First-principles data

Calculations on wurtz-stannite Cu₂CdSiS₄ (at 7.5 gigapascals) with PBEsol yield a static dielectric constant κ of 9.8.

With r2SCAN, we obtain for Mg1 O3 Sn2 (Pnma) a static dielectric constant κ of 16.0.

With r2SCAN+U and HSE06, we obtain for Rb2NaMnO4 (P21/m) a static dielectric constant κ of 7.7.

Calculations on Cs2CdS2 (Ibam) with r2SCAN yield a static dielectric constant κ of 8.7.

With r2SCAN+D3(BJ)-ATM, we obtain for Ca1 O2 Sr1 (I4₁/amd) (+3% [110] uniaxial strain) a static dielectric constant κ of 23.1.

Calculations on As2 Fe1 O6 (C2/m) with r2SCAN+U and HSE06 yield a static dielectric constant κ of 10.4.

Calculations on RbLaS2 (R-3m) with r2SCAN and r2SCAN+rVV10 yield a static dielectric constant κ of 11.5.

With r2SCAN and r2SCAN+rVV10, we obtain for Ba4Bi2O (I4mm) a static dielectric constant κ of 22.3.

Calculations on Bi1 Br1 O2 Sr1 (Cmcm) with r2SCAN yield a static dielectric constant κ of 12.9.

Calculations on CuScS2 (P2/m) with r2SCAN yield a static dielectric constant κ of 18.4.

Calculations on Ca1 Cr1 F6 (R-3) with PBEsol+U yield a static dielectric constant κ of 6.4.

With PBEsol, we obtain for C1 F1 K1 O3 Sr1 (P-6m2) a static dielectric constant κ of 13.2.

Calculations on As1 Ba4 Br1 Cl4 (Cm) with PBEsol yield a static dielectric constant κ of 10.3.

With r2SCAN+D3(BJ), we obtain for CuBC4N4 (P-43m) (-1.2% biaxial strain in the (111) plane) a static dielectric constant κ of 3.3.

With PBEsol, we obtain for Mg1 Na2 Se4 Zr1 (P2/m) (remark: doubtful) a static dielectric constant κ of 40.1.

Calculations on barium dioxide (Pnma) with r2SCAN yield a static dielectric constant κ of 16.1. Experiment gives BaO2 (C11, I4/mmm) a static permittivity of 10.7 (at 2 MHz).

Calculations on MgGa2O4 (P4122) with r2SCAN yield a static dielectric constant κ of 9.6. As measured, MgGa2O4 (spinel, Fd-3m) has a static permittivity of 9.3 (maximum value among ceramics).

Calculations on Be1 Cd1 Se2 (I-42d) with r2SCAN yield a static dielectric constant κ of 9.5.

Calculations on Co1 Cu1 Ga1 O4 (Imma) with r2SCAN+U and HSE06 yield a static dielectric constant κ of 12.3.

Calculations on Al2 Cr1 F9 (P-3m1) with r2SCAN+U and HSE06 yield a static dielectric constant κ of 4.8.

Calculations on Ag1 S1 Se1 Y1 (Cmm2) (uniaxial ε_[010] = +2.25%, ε⊥ = 0) with PBEsol (remark: doubtful) yield a static dielectric constant κ of 19.5.

Calculations on LaBi3Te6 (R3m) with r2SCAN+rVV10 yield a static dielectric constant κ of 54.8.

Calculations on Cd1 Hf1 Mg5 O8 (Immm) with r2SCAN yield a static dielectric constant κ of 13.5.

With r2SCANh, we obtain for LiCaAlN2 (P21/c) a static dielectric constant κ of 12.7.